compound	space group	case	functional	remark	result
CdSr2RhO5	Immm	-	PBEsol+DMFT	-	Sommerfeld coefficient 6.453 mJ/(mol K²)
Mg2Cu3Zn	P6_3/mmc, hexagonal	-	r²SCAN, quasi-harmonic to first order, at constant pressure, with the electrons' part, if any	-	C_p(300 K) from r2SCAN 145.8 J/(mol K)
MgZn2-type GdOs2	-	-	r2SCAN	-	ΔE_hull 0.0 meV per atom; E_coh per atom 7.00 eV/atom; density of states at the Fermi energy 0.88 per eV per atom; bare Sommerfeld coefficient 6.21 mJ/(mol K²); mass density 16.45 g/cm³; heat of formation with spin-orbit effects included -0.282 eV/atom
YAg2Zn10	Fmmm, orthorhombic	-	r2SCAN	-	ΔE_hull 61 meV per atom; E_coh per atom 2.05 eV/atom; density of states at the Fermi energy 0.36 per eV per atom; bare Sommerfeld coefficient 10.9 mJ/(mol K²); mass density 7.68 g/cm³
amorphous Sb0.27Te0.35Se0.38	-	-	r²SCAN+rVV10	a learned potential made the glass	lattice vibrational entropy at 300 K 5.77 k_B per atom; phonon zero-point energy 19.2 meV per atom
Dy3NiGaSe7	P6_3, hexagonal	-	r2SCAN	-	heat capacity at constant volume (50 K) 118 J/(mol K); heat capacity at constant volume (100 K) 218 J/(mol K); heat capacity at constant volume (200 K) 274 J/(mol K); heat capacity at constant volume (298 K) 287 J/(mol K); heat capacity at constant volume (600 K) 296 J/(mol K); heat capacity at constant volume (1000 K) 299 J/(mol K)
Zr4BS3	Cmmm, orthorhombic	-	r2SCAN	-	ΔE_hull 70 meV per atom; E_coh per atom 6.28 eV/atom; density of states at the Fermi energy 0.38 per eV per atom; bare Sommerfeld coefficient 7.20 mJ/(mol K²); mass density 5.61 g/cm³
LaPt6Ge3Si	P-6m2, hexagonal	-	r2SCAN	-	ΔE_hull 67 meV per atom; E_coh per atom 5.69 eV/atom; density of states at the Fermi energy 0.24 per eV per atom; bare Sommerfeld coefficient 6.3 mJ/(mol K²); mass density 14.1 g/cm³; heat of formation with spin-orbit effects included -0.713 eV/atom
cubic Laves phase GdMg2	-	-	r2SCAN	-	ΔE_hull 0.0 meV per atom; E_coh per atom 2.59 eV/atom; density of states at the Fermi energy 0.74 per eV per atom; bare Sommerfeld coefficient 5.22 mJ/(mol K²); mass density 4.30 g/cm³
Ca5B3N6	Im-3m, cubic	-	r2SCAN	-	ΔE_hull 41 meV per atom; E_coh per atom 5.39 eV/atom; density of states at the Fermi energy 0.38 per eV per atom; bare Sommerfeld coefficient 12.5 mJ/(mol K²); mass density 2.66 g/cm³
IrRh5Ni3	P31m, trigonal	on the lattice of Co5IrNi3	PBEsol+DMFT	-	Sommerfeld coefficient 36.288 mJ/(mol K²)
Ba2WS5	I4mm	-	r²SCAN+rVV10	-	phonon contribution to the entropy (T = 50 K) 44.8 J/(mol K); phonon contribution to the entropy (T = 100 K) 113.6 J/(mol K); phonon contribution to the entropy (T = 200 K) 216.8 J/(mol K); phonon contribution to the entropy (T = 298 K) 288.0 J/(mol K); phonon contribution to the entropy (T = 600 K) 420.8 J/(mol K); phonon contribution to the entropy (T = 1000 K) 521.6 J/(mol K)